DFT results

Au$_2$Ba$_3$Rh$_2$ [C2/m, no. 12]
functional: r2SCAN
electrons per atom (filled shells, Ba 5p): 6.0
band centre from the Fermi level (filled shells, Ba 5p): -13.83 eV
electrons per atom (filled shells, Rh 4d): 8.6
band centre from the Fermi level (filled shells, Rh 4d): -2.15 eV
electrons per atom (filled shells, Au 5d): 9.8
band centre from the Fermi level (filled shells, Au 5d): -4.43 eV

As$_2$F$_6$Hg$_6$S$_2$Sn [P3m1, no. 156], missing F atom (v$_\text{F}$)
functional: the study of a defect in HSE06 (with r2SCAN+rVV10's lattice and size correction)
defect's donor level by HSE06, below the conduction-band bottom: 1.36 eV
defect's acceptor level by HSE06, above the valence-band top: 1.52 eV
defect's deepest level by HSE06, from the nearer band edge: 1.30 eV

Pt$_5$Sc [Cmmm, no. 65]
functional: r2SCAN
colour CIELAB (L*): 81
colour CIELAB (a*): 0.00
colour CIELAB (b*): 0.00
colour CIELAB (C*): 0.00

Mg$_3$PtZn [Pmmn, no. 59]
functional: r2SCAN
states at Fermi level with spin-orbit coupling: 0.40 per eV per atom
cohesive energy with spin-orbit coupling: 2.80 eV/atom

Co$_5$Sb$_5$V$_4$ [I-4, no. 82]
functional: r2SCAN shifted to the HSE06 gap
refractive index at 589 nm (across c): 6.42
refractive index at 589 nm (along c): 6.91

BaMgO$_2$ [P4/nmm, no. 129]
functional: r2SCAN
mean Bader charge (Ba): 1.48 e
mean Bader charge (Mg): 1.73 e
mean Bader charge (O): -1.61 e

La$_7$Pt$_3$ [P6$_3$mc, no. 186], (10-11) face, top layer La (out of 3 La), then La$_3$Pt$_2$
functional: r2SCAN
work function: 2.59 eV

GaIn$_5$ [Cmmm, no. 65]
functional: r2SCAN
absorption of a small sphere in water (400 to 700 nm): 3.6 μm²/μm³
absorption of a small sphere in water (700 to 1350 nm): 1.1 μm²/μm³

GeSnTb [Cmcm, no. 63], (010) face
functional: r2SCAN+rVV10
work function: 4.32 eV

Bi$_2$Te$_5$ [C2/m, no. 12]
functional: LDA
highest zone-centre vibration of the computed cell: 148.6 cm⁻¹

B$_3$LiS$_6$Sr [Cc, no. 9]
functional: r2SCAN
remark: signs depend on the cell's orientation
Pockels coefficient (r13): -0.47 pm/V
Pockels coefficient (r33): -0.45 pm/V
Pockels coefficient (r23): 0.43 pm/V
Pockels coefficient (r53): 0.15 pm/V

GaSnTi$_4$ [C2/m, no. 12]
functional: r2SCAN
elastic constant (C44): 96.1 GPa
elastic constant (C55): 78.8 GPa
elastic constant (C66): 111 GPa
elastic constant (C15): -15.9 GPa
elastic constant (C25): -5.2 GPa
elastic constant (C35): 16.1 GPa

AgCu$_2$MnS$_4$ [I-42m, no. 121], at 300 K
functional: r2SCAN
remark: metallic, and in good metals electrons carry most of the heat; the lattice part leaves out scattering by electrons, so may be too high
lattice thermal conductivity within one 100 nm grain (a): 1.2 W/(m K)
lattice thermal conductivity within one 100 nm grain (b): 1.2 W/(m K)
lattice thermal conductivity within one 100 nm grain (c): 0.83 W/(m K)

C18H16BrS8 [P-1]
functional: r2SCAN+rVV10
permittivity at 633 nm (ε1): 4.9
permittivity at 633 nm (ε2): 1.4

CuIrTiZn [F-43m, no. 216]
functional: r2SCAN+SOC
density of states within about 0.2 eV of the Fermi level: 0.847 states/eV per atom
mean Fermi velocity: 3.382 10⁵ m/s

C6H6CdN4O4 [P-1]
functional: r2SCAN+rVV10
energy above hull: 327 meV/atom
cohesive energy: 4.70 eV/atom
density: 2.34 g/cm³

AsBaCdNa [P4/nmm, no. 129]
functional: PET-OMat-S (machine-learned potential)
elastic constant C11: 25.60 GPa
elastic constant C12: 26.57 GPa
elastic constant C13: 15.51 GPa
elastic constant C33: 32.73 GPa
elastic constant C44: 4.51 GPa

MgCdZnSe3 [Cm]
functional: PBEsol
lowest optical phonon at the zone centre (negative if imaginary): 49.61 cm⁻¹

baddeleyite (O$_2$Zr), C-Ca pair (C$_\text{O}$–Ca$_\text{Zr}$)
functional: HSE06
remark: the host may rearrange around C_O–Ca_Zr(+1)
net spin moment (charge +1): 1 μB

CN$_3$Sc$_8$ [R-3m, no. 166]
functional: r2SCAN
highest phonon energy: 71 meV

C$_8$H$_6$ClN$_3$O [P-1, no. 2]
functional: r2SCAN+rVV10
mean Bader charge (C): 0.43 e
mean Bader charge (H): 0.18 e
mean Bader charge (O): -1.27 e
mean Bader charge (N): -1.01 e
mean Bader charge (Cl): -0.28 e

MgPdAu6 [P-6m2]
functional: r2SCAN
interband ε2 (0.5 eV): 103
interband ε2 (0.75 eV): 28
interband ε2 (1 eV): 13
interband ε2 (1.25 eV): 13
interband ε2 (1.5 eV): 12
interband ε2 (2 eV): 10

CaSbY [I4/mmm, no. 139]
functional: r2SCAN
mean spins with what they induce (Y): 0.62 μB

NaMnCl4 [C2/c]
functional: HSE06
computed band gap: 2.50 eV

H$_6$LiMg$_2$Re [R-3m, no. 166]
functional: r2SCAN
mean electron mass: 2.20 electron masses

BiIn$_2$Se$_4$ [P4/nnc, no. 126]
functional: r2SCAN+rVV10 and r2SCAN
mean longitudinal polar phonon: 20 meV

KPZn [P6$_3$/mmc, no. 194], (11-20) face, 10.1 Å film
functional: HSE06
mean distance to the nearest neighbour: 2.595 Å
distance between the film's outermost nuclei: 8.894 Å
shortest distance between two atoms: 2.200 Å

orthorhombic Ca$_2$Si [Pnma, no. 62], hole self-trapping
functional: r2SCAN
remark: no self-trapped carrier was found
trapping energy: 0.00 eV

Mn$_4$TaW [P-3m1, no. 164]
functional: r2SCAN
plasma frequency: 1.61 eV
rms Fermi velocity: 1.34 ×10⁵ m/s
resistivity times mean free path: 27.8 ×10⁻¹⁶ Ω m²
lowest plasma frequency: 1.44 eV
highest plasma frequency: 1.90 eV
resistivity times mean free path along best axis: 21.5 ×10⁻¹⁶ Ω m²

CaSeTeY [Cm, no. 8]
functional: N12
volume: 26.4 Å³ per atom

B$_{10}$NiTh$_2$ [Pbam, no. 55]
functional: r2SCAN
electrons per atom (filled shells, Th 6d): 2.2
band centre from the Fermi level (filled shells, Th 6d): -4.56 eV
electrons per atom (filled shells, Th 5f): 0.7
band centre from the Fermi level (filled shells, Th 5f): -2.47 eV
electrons per atom (filled shells, Ni 3d): 8.6
band centre from the Fermi level (filled shells, Ni 3d): -3.12 eV

Cd$_4$Se$_3$Te [Pmm2, no. 25]
functional: G₀W₀@r2SCAN, with spin-orbit coupling where it matters, averaged at 300 K, over all directions
mean electron mass by G0W0: 0.114 mₑ